Computed values

| crystal | space group | system | method | remark | result |
|---|---|---|---|---|---|
| MgMoSe4 | No. 13 | - | DFT (PBEsol) | - | electronic DOS in a window of about ±0.4 eV centered on the Fermi energy 0.468 states/eV per atom |
| SrCu3Au2 | No. 191 | - | r2SCAN meta-GGA | - | ⟨V_Bader⟩(Sr) 18.1 Å^3; ⟨V_Bader⟩(Cu) 15.5 Å^3; ⟨V_Bader⟩(Au) 21.7 Å^3 |
| Li23PdTe12 | No. 25 | - | r2SCAN meta-GGA | the magnetic order is undecided | magnetic moment per atom 0.01 μ_B/atom |
| amorphous Zn48Sn32Si20 oxide | - | - | r2SCAN meta-GGA | a learned potential made the glass | ε(0) 12.156 |
| BaSrSi2 | No. 26 | - | r2SCAN meta-GGA | - | real part of the dielectric function at 633 nm 7.7; imaginary part of the dielectric function at 633 nm 14 |
| Ag4Zn2Ga | Cmmm | - | r2SCAN meta-GGA | - | product of resistivity and electron mean free path along the least favourable axis 16.7 ×10⁻¹⁶ Ω m² |
| YbPo | No. 225 | electrons | r2SCAN + spin-orbit coupling | The undoped crystal's own electrons and holes change the coefficient by 10 μV/K or more up to 10²⁰ per cm³ at 300 K, up to 10²¹ at 600 K and up to 10²¹ at 900 K, and the second set's often at heavier doping and lower temperature too. Those values hang on the overlap, and on giving electrons and holes the same relaxation time. r2SCAN can close a real gap. HSE06 gives these bands a gap of 0.45 eV | maximum power factor divided by relaxation time at room temperature 16 ×10¹⁰ W/(m K² s); maximum power factor divided by relaxation time at 600 K 37 ×10¹⁰ W/(m K² s); maximum power factor divided by relaxation time at 900 K 58 ×10¹⁰ W/(m K² s) |
| K3V2MoO8 | No. 164 | - | HSE06 hybrid DFT | - | largest unsigned sphere-projected magnetic moment among molybdenum sites 1.61 μB |